Computed values

K$_3$Pt$_2$O$_4$ in Cmcm / r2SCAN / electrons per atom (filled shells, K 3p) 6.0 / band centre from the valence band top (filled shells, K 3p) -13.64 eV / electrons per atom (filled shells, Pt 5d) 8.2 / band centre from the valence band top (filled shells, Pt 5d) -2.91 eV / electrons per atom (filled shells, O 2p) 5.0 / band centre from the valence band top (filled shells, O 2p) -3.77 eV
Sn$_2$Si$_2$O$_7$ in P$\bar{1}$ / HSE06 / calculated band gap 4.02 eV
HfPt2 in Cmcm / r²SCAN+rVV10 / volume 17.0 Å³ per atom
Y5Pt2Au in I4/mcm / r2SCAN / electrons outside the atoms per formula unit 0.10
YAgP2S6 in P-31c, electrons / HSE06 + SOC / Seebeck coefficient at 900 K (doping 1e+18 per cm³) -742 μV/K / Seebeck coefficient at 900 K (doping 1e+19 per cm³) -543 μV/K / Seebeck coefficient at 900 K (doping 1e+20 per cm³) -345 μV/K / Seebeck coefficient at 900 K (doping 1e+21 per cm³) -144 μV/K
Sc$_4$Hf$_3$O$_{12}$ in P1 / r²SCAN shifted to the HSE06 gap / refractive index at 589 nm (at 36° from c) 2.05 / refractive index at 589 nm (at 40° from b) 2.07 / refractive index at 589 nm (at 54° from c) 2.07
Zr$_8$N$_5$(101) in P$\bar{4}$m2 / r²SCAN+rVV10 / surface energy 2.47 J/m²
Bi2MgMnO6 in P21/c / r²SCAN+U / energy above hull 18 meV/atom / density 8.44 g/cm³ / formation energy with spin-orbit coupling -1.763 eV/atom
InGaZnO$_4$ (indium gallium zinc oxide) in R3m, Pb substituting for In, substituted fraction x = 1/4 / optPBE-vdW (remark: doubtful) / calculated widest gap near the Fermi level 0.669 eV [experimental value: undoped InGaZnO4 (R-3m): band gap 3.5 eV (single crystal)]
RbCeCdTe$_3$ in Cmcm / r²SCAN+rVV10 / electron mass (along a) 12 m_e / electron mass (along c) 21 m_e
Cs$_2$TlTeSe in P2$_1$/m / r²SCAN+rVV10 / daylight through a 10 nm film 78 % / width of hyperbolic range 1.25 eV / mean interband ε2 from 800 to 2500 nm 0.62
Nb$_5$B$_6$ in Cmmm / r2SCAN / permittivity at 633 nm (ε1) 0.58 / permittivity at 633 nm (ε2) 20
SrZr$_4$(AsO$_4$)$_6$ in R$\bar{3}$ / r2SCAN / isochoric specific heat at 298 K 0.494 J/(g K)
4H-carborundum, [0001]–[1$\bar{1}$00] shear strain: +3% / PBEsol / lowest optical phonon at the zone centre (negative if imaginary) 187.4 cm⁻¹
LiWBr$_6$ in C2/m / r²SCAN+U+rVV10 / net moment 0.00 μB per atom
Pd(111)–1L BiOBr interface / r²SCAN+rVV10 / unrelaxed work of separation 0.649 J/m² / spacing 2.53 Å / work function of the contact 5.31 eV / change of vacuum level on adding the sheet -0.680 eV
PtAuAl$_4$ in P4/mmm / r2SCAN / plasma energy (a) 7.8 eV / plasma energy (c) 7.6 eV
Ba$_2$Ni$_2$ClF$_7$ in P2$_1$/m / r²SCAN+U / hole mass (along b) 2.5 m_e / hole mass (along c) 12 m_e
Ca3Ga2Ge3 in Cmcm / r2SCAN / states at the Fermi level per eV per atom of its element (Ca 3d) 0.33 / states at the Fermi level per eV per atom of its element (Ga 4s) 0.043 / states at the Fermi level per eV per atom of its element (Ga 4p) 0.29 / states at the Fermi level per eV per atom of its element (Ge 4s) 0.025 / states at the Fermi level per eV per atom of its element (Ge 4p) 0.36
NaNp2F9 in Pnma / r²SCAN+U / sizes of spin moments (with spin-orbit coupling, Np) 2.51 μB / net spin moment (with spin-orbit coupling) 5.74 μB per formula unit
Sr$_4$Zr$_4$O$_{11}$ in Pm / r2SCAN / mean phonon frequency 285 cm-1 / Debye temperature of the mean phonon frequency 547 K / widest phonon gap 0 cm-1 / zero point energy 53.0 meV/atom / isochoric specific heat at 298 K 0.443 J/(g K)
Al8Ge in I4/mmm, Zn substituting for Al (next to 11 Al and 1 Ge), 1 in 24 / r2SCAN (remark: doubtful) / substitution energy 0.11 eV
Pd$_9$InSb$_2$ in P$\bar{3}$m1 / r²SCAN+rVV10 / density of states within about 0.4 eV of the Fermi level 0.361 states/eV per atom
Sc2CoAl3 in P63/mmc / r2SCAN / interband ε2 (3 eV) 14 / interband ε2 (5 eV) 10
LiC$_5$H$_3$O$_2$N$_4$·2H$_2$O in P1 / r²SCAN+rVV10 and r²SCAN / strongest Raman line 124 cm-1 / strongest Raman line percent of area 15 / strongest Raman line efficiency 140 ×10⁻⁹ per cm per sr / total Raman efficiency 940 ×10⁻⁹ per cm per sr / mean electronic permittivity 2.75
NaEuCu$_2$F$_8$ in I422 / r2SCAN (remark: without LO-TO splitting) / top optical phonon 498 cm⁻¹
BaZn3ScGaO7 in P63mc / r2SCAN / largest longitudinal e 0.97 C/m² / largest longitudinal d 9.3 pC/N / largest shear d 23.0 pC/N / size of hydrostatic d 1.4 pC/N / largest longitudinal g 32.8 mV m/N / largest shear thickness coupling k2 9.2 %
Pt2Al3 in P-3m1, (01-11) surface / r2SCAN (remark: on (01−11), S next to Al and Pt, H to Pt) / energy of H2S's fragments side by side in r2SCAN -1.08 eV
Y$_2$RhAuC in P4/mmm / r2SCAN / volume 19.1 Å³ per atom
Bi$_3$InSn$_2$Se$_8$ in C2/m, Bi vacancy, Wyckoff position 2a at (0, 0, 0), chemical potentials most favourable to the defect / r²SCAN+rVV10 with HSE06 band edges (remark: further charges may be stable) / formation energy with Fermi level at valence band top (charge 0) 2.01 eV / formation energy with Fermi level at valence band top (charge -1) 2.01 eV / formation energy with Fermi level at valence band top (charge -2) 2.02 eV / formation energy with Fermi level at valence band top (charge -3) 2.05 eV
MnAg$_5$Au$_6$ in Immm / r2SCAN / volume 17.2 Å³ per atom
Rb2NaYBr6 in P21/c / r²SCAN+rVV10 / field gradient Vzz (Rb) -1.19 ×10²¹ V/m² / field gradient's asymmetry (Rb) 0.87 / quadrupole coupling size (Rb) 3.83 MHz / highest NQR line (Rb) 2.14 MHz / field gradient Vzz (Na) 0.107 ×10²¹ V/m² / field gradient's asymmetry (Na) 0.93